Simulation summary

ZrO(SeO3) in P212121
functional: r2SCAN+D4
cell volume (Z = 4): 359.3 Å³

monoclinic Nb2MoAl7Co in Cm
functional: PBEsol
unit cell volume (22 atoms): 329.5 Å³
volume per atom: 14.98 Å³

LuIr2Si in I41/amd
functional: r2SCAN
unit cell volume (Z = 8): 555.8 Å³

hexagonal titanium(IV) oxide in P6222
functional: PBEsol
unit cell volume: 176.9 Å³
number of atoms in the cell: 9